DFT results

1. NbVSe4 (No. 187): r2SCAN+rVV10 mean atomic volume 21.6 A^3/atom
2. Sb2SeS2 (Pnma): HSE06 + spin-orbit coupling Seebeck coefficient S (undoped, DOS scattering, 600 K) 490 μV K⁻¹, Seebeck coefficient S (undoped, DOS scattering, 900 K) 286 μV K⁻¹
3. Sr6ZrO8 (No. 225), zirconium self-interstitial: r2SCAN with HSE06 band edges (4+/3+) charge transition level below the CBM 1.88 eV, (2+/0) charge transition level above the VBM 4.45 eV, (2+/0) charge transition level below the CBM 0.85 eV
4. YSc5In6 (No. 71): DFT-r2SCAN maximum local spin magnetic moment μ_spin within a sphere 0.41 μB